1. RbYZnS₃ in Cmcm, #63: r2SCAN + SOC magnitude of the valence-band spin splitting 0.00 meV, valence-band spin-splitting coefficient α 0.00 eV Å, SOC-induced conduction-band spin splitting 0.00 meV, conduction-band spin-splitting coefficient α 0.00 eV Å
2. Ag(NO3)2 in C2/c: r2SCAN+rVV10 conduction-band density-of-states effective mass 3.3 m0, N_c at 300 K 1.5e+20 per cm³, CB1–CB2 separation within the CBM spin channel 0.05 eV, hole mass 1.6 m0, hole density-of-states effective mass 1.9 m0, effective DOS N_v (T = 300 K) 6.5e+19 per cm³
3. RbTlTe₂Se₄ in I4̄2m, #121: HSE06 theoretical band gap E_g 0.00 eV
4. I-42m Cu2HgGeS4(001) on P-4m2 Ga2AsP(100) [zincblende (110)], fit 2: r2SCAN+rVV10 interface separation energy 0.533 J/m2, shortest film–substrate distance 2.25 angstrom, interface dipole -0.313 eV
5. Ta3Co5 in Cmcm: r²SCAN net magnetic moment μ 0.00 Bohr magnetons per atom
6. lead(II) zirconate (PbZrO₃) in P4mm, #99, p-type transport: r2SCAN + SOC Seebeck coefficient (1e+18 cm⁻³ doping, 600 K) 604 uV/K, Seebeck coefficient (1e+19 cm⁻³ doping, 600 K) 406 uV/K, Seebeck coefficient (1e+20 cm⁻³ doping, 600 K) 217 uV/K, Seebeck coefficient (1e+21 cm⁻³ doping, 600 K) 95 uV/K
7. ZnAlVO₄ in Imma, #74: r2SCAN+U and HSE06 static dielectric constant 9.9
8. Mn₄Pd₃Ni in P4/mmm, #123: PBEsol incompressibility 157 GPa
9. TlTmS₂ in R3̄m, #166, conduction electrons: HSE06 (PF/τ)_max (300 K) 12 ×10¹⁰ W/(m K² s), (PF/τ)_max (600 K) 34 ×10¹⁰ W/(m K² s), (PF/τ)_max (900 K) 59 ×10¹⁰ W/(m K² s)
10. Ba₃SrBi₂O₉ in P3̄m1, #164: r²SCAN electron effective mass in the ab plane 0.25 m0, m_e* along c 0.33 m0
11. TiZrCN in P4mm, #99: PBEsol heat of formation -1.39 eV atom⁻¹
12. Ti₂MnRh₃ in Cmmm, #65: r²SCAN unscreened free-carrier plasma energy ħω_p 4.11 eV, unscreened plasma energy (minimum over polarisation directions) 3.09 eV, position of the lowest plasmon resonance 11.18 eV, solar-weighted absorptance of an optically thick sample 44 %, visible light transmittance of a 10 nm film 18 %, spectral width of the hyperbolic regime 0.00 eV
13. Na₄ZnCr₃O₈ in R3̄m, #166: r2SCAN+U L* 39, CIELAB a* -1, b* value -6, chroma (C*_ab) 6
14. PdBi in P6₃/mmc, #194: PBEsol + SOC Drude plasma frequency in the a direction 6.2 eV, plasma frequency ω_p along c 5.6 eV
15. RbLiS in P4/nmm, #129, conduction electrons: HSE06 + SOC Seebeck coefficient (1e+18 cm⁻³ doping, 300 K) -354 uV/K, Seebeck coefficient (1e+19 cm⁻³ doping, 300 K) -169 uV/K, Seebeck coefficient (1e+20 cm⁻³ doping, 300 K) -49 uV/K
16. Hf₂Pd₂AlSb in I4̄2d, #122, O dopant on a Sb site, defect formation energy minimized over growth conditions: r2SCAN with HSE06 band edges (remark: further charges may be stable) formation energy ΔE_f with the Fermi level at the center of the bandgap 5.19 eV
17. RbH2Cl3 in C2/c: r²SCAN cell volume per atom 24.1 Å³ per atom
18. Nb₃W₂Mo₂ in R3̄m, #166: r²SCAN unscreened free-carrier plasma energy ħω_p 6.97 eV, unscreened plasma energy (minimum over polarisation directions) 6.68 eV, position of the lowest plasmon resonance 10.92 eV, −ε_1/ε_2 at 633 nm 0.17, solar-weighted absorptance of an optically thick sample 33 %, visible light transmittance of a 10 nm film 18 %
19. Sr₂La₂MgTi₃O₁₂ in P1, #1, p-type transport: HSE06 + SOC (PF/τ)_max (300 K) 8.7 ×10¹⁰ W/(m K² s), (PF/τ)_max (600 K) 24 ×10¹⁰ W/(m K² s), (PF/τ)_max (900 K) 31 ×10¹⁰ W/(m K² s)
20. CmCo2 in Fd-3m: r²SCAN (remark: not the ground state) cell volume per atom 15.3 Å³ per atom
21. YScO3 in P63cm, Mg on Sc's site: r2SCAN with HSE06 band edges no. of unpaired e⁻ (charge +1) 0.00, no. of unpaired e⁻ (charge 0) 1, no. of unpaired e⁻ (charge -1) 0.00
22. Zr₄SbAsP₂ in P6̄m2, #187: r²SCAN absorptive part ε_2 of the interband dielectric function averaged from 800 to 2500 nm 35
23. ZrTi₃Se₈ in R3̄m, #166: r2SCAN+rVV10 zirconium 4d density of states at the Fermi energy per eV per zirconium atom 0.096, titanium 3d density of states at the Fermi energy per eV per titanium atom 0.19, selenium 4p density of states at the Fermi energy per eV per selenium atom 0.051
24. RbAsCl4 in C2: SevenNet-l3i5 (machine-learned potential) (remark: doubtful: it relaxed to a cell whose proportions differ from the given one's by over 8%) heat of formation -1.18 eV atom⁻¹